Mo3GaC2 (P6_3/mmc, #194) | PBEsol+DMFT | electronic heat capacity coefficient γ 10.626 mJ/(mol K²)
VIrGe (P-6m2, #187) | r²SCAN | energy above hull 119 meV/atom | cohesive energy 5.67 eV/atom | states at Fermi level 0.60 per eV per atom | unenhanced Sommerfeld coefficient 4.20 mJ/(mol K²) | density 12.12 g/cm³ | formation energy with spin-orbit coupling -0.435 eV/atom
Sr2IrZn (Amm2, #38) | r²SCAN | energy above hull 51 meV/atom | cohesive energy 3.34 eV/atom | states at Fermi level 0.43 per eV per atom | unenhanced Sommerfeld coefficient 4.08 mJ/(mol K²) | density 6.46 g/cm³ | formation energy with spin-orbit coupling -0.277 eV/atom
Ta6FeBi2 (P-62m, #189) | PBEsol+DMFT | electronic heat capacity coefficient γ 14.292 mJ/(mol K²)
Ni4Cu3 (R3, #146), at the lattice parameters of Pt4Cu3 | PBEsol+DMFT | electronic heat capacity coefficient γ 98.00 mJ/(mol K²)
NiTe2 (nickel ditelluride) (Pa-3, #205) | r²SCAN | vibrational entropy (50 K) 14.7 J/(mol K) | vibrational entropy (100 K) 45.9 J/(mol K) | vibrational entropy (200 K) 90.9 J/(mol K) | vibrational entropy (298 K) 119.4 J/(mol K) | vibrational entropy (600 K) 171.0 J/(mol K) | vibrational entropy (1000 K) 208.8 J/(mol K) [experiment: NiTe2 (CdI2 type, P-3m1): standard entropy = 120.3 J/(mol K) (298.15 K, relative to 0 K, zero-point entropy excluded, calorimetry)]
Fe2Ni2Cu (C2/m, #12) | r²SCAN | energy above hull 85 meV/atom | cohesive energy 4.50 eV/atom | states at Fermi level 0.60 per eV per atom | unenhanced Sommerfeld coefficient 7.10 mJ/(mol K²) | density 8.61 g/cm³
Pd2P (Fm-3m, #225) | r²SCAN | lowest optical phonon at the zone centre (negative if imaginary) 155.0 cm⁻¹ | mean linear thermal expansion coefficient at 300 K 13.84 10⁻⁶/K | mean Grüneisen parameter at 300 K 2.711 | heat capacity at constant pressure at 300 K 74.37 J/(mol K) | entropy at 298.15 K 108.90 J/(mol K)
FePd5Pt6 (Immm, #71) | r²SCAN | energy above hull 7 meV/atom | cohesive energy 5.07 eV/atom | states at Fermi level 0.98 per eV per atom | unenhanced Sommerfeld coefficient 27.6 mJ/(mol K²) | density 16.31 g/cm³ | formation energy with spin-orbit coupling -0.123 eV/atom
CsCdZnF6 (Imma, #74) | r²SCAN | energy above hull 22 meV/atom | cohesive energy 3.34 eV/atom | states at Fermi level 0.25 per eV per atom | unenhanced Sommerfeld coefficient 5.31 mJ/(mol K²) | density 4.63 g/cm³
PdGa | r²SCAN | volume change on forming from the elements -13.5 % | heat of formation -128.0 kJ/mol | energy above competing phases -20 kJ/mol | Young's modulus 152 GPa | bulk modulus 148 GPa | shear modulus 57 GPa
MnCr2SnO6 (R3, #146) | r2SCAN+U | vibrational entropy (50 K) 6 J/(mol K) | vibrational entropy (100 K) 30 J/(mol K) | vibrational entropy (200 K) 99 J/(mol K) | vibrational entropy (298 K) 164 J/(mol K) | vibrational entropy (600 K) 312 J/(mol K) | vibrational entropy (1000 K) 434 J/(mol K)
WMoS4 (P-6m2) | r2SCAN+rVV10 | vibrational entropy (50 K) 7.8 J/(mol K) | vibrational entropy (100 K) 29.4 J/(mol K) | vibrational entropy (200 K) 82.8 J/(mol K) | vibrational entropy (298 K) 129.0 J/(mol K) | vibrational entropy (600 K) 223.8 J/(mol K) | vibrational entropy (1000 K) 298.2 J/(mol K)
Ni2AuIn2 (P4/mbm, #127) | r²SCAN | energy above hull 73 meV/atom | cohesive energy 3.63 eV/atom | states at Fermi level 0.51 per eV per atom | unenhanced Sommerfeld coefficient 6.05 mJ/(mol K²) | density 11.28 g/cm³ | formation energy with spin-orbit coupling -0.130 eV/atom
CaCu5 (P6/mmm, #191), element: Ca | r2SCAN, harmonic, at constant volume | harmonic heat capacity at 298 K by r2SCAN 141.6 J/(mol K)
Cu2Au3Zn (Cmmm) | r²SCAN | energy above hull 4 meV/atom | cohesive energy 3.37 eV/atom | states at Fermi level 0.29 per eV per atom | unenhanced Sommerfeld coefficient 4.08 mJ/(mol K²) | density 14.6 g/cm³ | formation energy with spin-orbit coupling -0.125 eV/atom